LaCoSb (space group Cmcm, orthorhombic) was studied in DFT-r2SCAN, where its DOS at EF equals 0.71 per eV per atom.
Within DFT-r2SCAN, Zr2AuZn3 (space group Fmmm, orthorhombic) is found to have a DOS at EF of 0.54 per eV per atom.
Within DFT-r2SCAN, La2AuGe3 (space group Imm2, orthorhombic) is found to have a DOS at EF of 0.55 per eV per atom.
Within DFT-r2SCAN, Zr5MoRu4 (space group P4/mmm, tetragonal) is found to have a DOS at EF of 0.47 per eV per atom.
Ti3Al5 (space group Pmmm, orthorhombic) was studied in DFT-r2SCAN, where its DOS at EF equals 0.52 per eV per atom.
AgV2Br6 (space group P-31m, trigonal) was studied in r²SCAN+U+rVV10, where its DOS at EF equals 0.42 per eV per atom.
La4MgAg3 (space group Pmmm, orthorhombic) was studied in DFT-r2SCAN, where its DOS at EF equals 0.84 per eV per atom.
Mg2Ni2PtZn5 (space group P4/mbm, tetragonal) was studied in DFT-r2SCAN, where its DOS at EF equals 0.29 per eV per atom.
W2Rh9Pt (space group P4/mmm, tetragonal) was studied in DFT-r2SCAN, where its DOS at EF equals 0.79 per eV per atom.
Y2Co3Al14 (space group P63/mmc) was studied in DFT-r2SCAN, where its DOS at EF equals 0.36 per eV per atom.
NiPd5Cu2 (space group Pbam, orthorhombic) was studied in DFT-r2SCAN, where its DOS at EF equals 0.65 per eV per atom.
Within DFT-r2SCAN, Rh2ZnAl (space group P4/mmm, tetragonal) is found to have a DOS at EF of 0.26 per eV per atom.
ZnCo4Se8 (space group F-43m) was studied in DFT-r2SCAN, where its DOS at EF equals 0.69 per eV per atom.
Within DFT-r2SCAN, CaNi4Ir (space group Cmmm, orthorhombic) is found to have a DOS at EF of 0.97 per eV per atom.
Within DFT-r2SCAN, Y3Rh4Ge4 (space group Immm) is found to have a DOS at EF of 0.48 per eV per atom.
Ca2MnIr2 (space group Immm, orthorhombic) was studied in DFT-r2SCAN, where its DOS at EF equals 0.46 per eV per atom.
Within r²SCAN+rVV10, Sn4SiAs6 (space group Cc) is found to have a DOS at EF of 0.064 per eV per atom.
NiAgSb4 (space group P21/c, monoclinic) was studied in DFT-r2SCAN, where its DOS at EF equals 0.53 per eV per atom.
Ni3Pt4Zn (space group I4/mmm, tetragonal) was studied in DFT-r2SCAN, where its DOS at EF equals 0.75 per eV per atom.
Within DFT-r2SCAN, Sc4RuZn3 (space group P4/mmm, tetragonal) is found to have a DOS at EF of 0.61 per eV per atom.
Within DFT-r2SCAN, PdPtAu2 (space group R3m, rhombohedral) is found to have a DOS at EF of 0.51 per eV per atom.
Within r²SCAN+U, NaCu2SnF8 (space group Cmmm, orthorhombic) is found to have a DOS at EF of 0.32 per eV per atom.
LaIr2GaSi (space group P4/nmm, tetragonal) was studied in DFT-r2SCAN, where its DOS at EF equals 0.62 per eV per atom.
Within DFT-r2SCAN, Ru2NbAl (space group P4/mmm, tetragonal) is found to have a DOS at EF of 0.27 per eV per atom.